Crystal, Space group, Theory, Result
YZrCo2, "Amm2, orthorhombic", r²SCAN, shortest Co–Co distance 2.31 Å; first-neighbor distance r(Zr–Co) 2.68 Å; first-neighbor distance r(Y–Co) 2.82 Å
Rb2Mo2O7, P-1, r²SCAN, first-neighbor distance r(Mo–O) 1.73 Å; first-neighbor distance r(Rb–O) 2.77 Å
Sc12InAl3, P4/mmm, r²SCAN, first-neighbor distance r(Sc–Al) 3.13 Å; shortest Sc–Sc distance 3.13 Å; first-neighbor distance r(Sc–In) 3.16 Å
PdNbI6, "C2/m, monoclinic", r²SCAN+rVV10, first-neighbor distance r(Pd–I) 2.64 Å; first-neighbor distance r(Nb–I) 2.72 Å